DFT results

At the DFT-LDA level, Te2Se (Cmcm) shows a density of states within about 0.2 eV of the Fermi level of 0.654 states/eV per atom.
According to DFT (r2SCAN), MgIn14Bi (Amm2) has a resistivity times mean free path along worst axis of 17.4 ×10⁻¹⁶ Ω m².
According to HSEsol, Sr16CaZn7P16 (P1) has a volume of 25.2 Å³ per atom.
At the DFT (r2SCAN) level, LaInGe (P3m1) shows a unscreened plasma energy of free electrons of 1.91 eV, a least unscreened plasma energy over polarisations of 1.73 eV, a lowest plasmon of 12.18 eV, a sunlight absorbed by an opaque piece of 50 %, a daylight through a 10 nm film of 22 % and a width of hyperbolic range of 0.00 eV.
At the DFT (r2SCAN) level, LaPd7Zn5 (Imm2) shows a plasma frequency of 3.89 eV, a rms Fermi velocity of 5.43 ×10⁵ m/s, a resistivity times mean free path of 19.1 ×10⁻¹⁶ Ω m², a lowest plasma frequency of 3.76 eV, a highest plasma frequency of 3.97 eV and a resistivity times mean free path along best axis of 18.3 ×10⁻¹⁶ Ω m².
According to optB88-vdW, Al5BN3As3 (P3m1) has a density of states within about 0.4 eV of the Fermi level of 0.098 states/eV per atom.
According to DFT (r2SCAN), Co10AlB3 (Fm-3m) has a site moments (Al) of -0.05 μB and a site moments (B) of -0.10 μB.
According to DFT (r2SCAN), MnNi6As (P4/mmm) has an elastic constant (C11) of 330 GPa, an elastic constant (C12) of 94.9 GPa, an elastic constant (C13) of 147 GPa, an elastic constant (C33) of 278 GPa, an elastic constant (C44) of 111 GPa and an elastic constant (C66) of 55.3 GPa.
According to r²SCAN+rVV10, K2HfSe3 (C2/m) has a calculated least direct gap with spin-orbit coupling of 2.43 eV.
At the r²SCAN+rVV10 with HSE06 band edges level, Pm-3m RuAl(110) on Pnma LaScO3(001) (remark: this method failed a lab check: a barrier's change between two metals on one substrate) shows an electron barrier of 1.92 eV and a hole barrier of 3.92 eV.
According to r²SCAN+rVV10, Zr2TiS6 (C2/m) has a layer electron affinity of 5.63 eV, a layer thickness between outermost nuclei of 2.95 Å, a layer strain when freed of 0.0 %, a layer spacing in the crystal of 5.83 Å and a shortest contact between layers of 3.56 Å.
At the r²SCAN+rVV10 level, hexagonal YSi2(10-10) on Bi4Si3O12(110) shows a shortest distance across of 1.68 Å and an interface dipole of 0.29 eV.
At the DFT (r2SCAN) level, Mo2Ru5AlB2 (P4/mbm) shows an electrons per atom (filled shells, Mo 4d) of 4.9, a band centre from the Fermi level (filled shells, Mo 4d) of -2.98 eV, an electrons per atom (filled shells, Ru 4d) of 7.3, a band centre from the Fermi level (filled shells, Ru 4d) of -3.23 eV, an electrons per atom (filled shells, Al 3p) of 2.1 and a band centre from the Fermi level (filled shells, Al 3p) of -3.77 eV.
According to r²SCAN+rVV10, Y2I2Cl (C2/m) has an electrons per atom (filled shells, Y 4d) of 1.9, a band centre from the valence band top (filled shells, Y 4d) of -2.26 eV, an electrons per atom (filled shells, I 5p) of 5.3, a band centre from the valence band top (filled shells, I 5p) of -4.04 eV, an electrons per atom (filled shells, Cl 3p) of 5.4 and a band centre from the valence band top (filled shells, Cl 3p) of -5.82 eV.
At the r²SCAN+rVV10 level, an atomically thin sheet of BiAsSe3 (R3m) (3 monolayers) shows a cleavage energy of 0.33 J/m².
At the r²SCAN+U+rVV10 level, Tl3CaMn2Cl9 (P-3m1) shows a sizes of spin moments (with spin-orbit coupling, Mn) of 4.43 μB.
According to SevenNet-l3i5 (machine-learned potential), Cs5AuO2S (P4/mmm) has a lowest optical phonon at the zone centre (negative if imaginary) of -45.84 cm⁻¹.
According to hybrid DFT (HSE06), La4AuO4I3 (Amm2) has a calculated band gap of 3.20 eV.
According to DFT (r2SCAN), ordered Hf0.2Ti0.8Ir (P4/mmm) has a mean Bader charge (Hf) of 1.60 e, a mean Bader charge (Ti) of 1.56 e and a mean Bader charge (Ir) of -1.57 e.
At the hybrid DFT (HSE06) level, a Te monovacancy in ordered CdTe0.2S0.8 (I-4m2) shows a transition level above valence band (+2/0) of 0.79 eV and a transition level below conduction band (+2/0) of 0.59 eV.
At the DFT (r2SCAN) level, the (110) facet of Sr2NbO4 (I4/mmm) shows a surface energy of 0.98 J/m².
According to DFT (r2SCAN), ZrV2Te4 (Cm) has a mean distance from the Te site to its first shell of neighbours of 2.872 Å.
At the r²SCAN with HSE06 band edges level, a Li-for-Sr substitution in tetragonal double perovskite Sr2GaSbO6 (remark: further charges may be stable) shows a transition level above valence band (0/-1) of 0.80 eV and a transition level below conduction band (0/-1) of 2.44 eV.
According to DFT (r2SCAN), MnPd9Cu2 (P4/mmm) has an electrons per atom (filled shells, Mn 3d) of 5.4, a band centre from the Fermi level (filled shells, Mn 3d) of -2.92 eV, an electrons per atom (filled shells, Pd 4d) of 9.3, a band centre from the Fermi level (filled shells, Pd 4d) of -2.69 eV, an electrons per atom (filled shells, Cu 3d) of 9.8 and a band centre from the Fermi level (filled shells, Cu 3d) of -2.09 eV.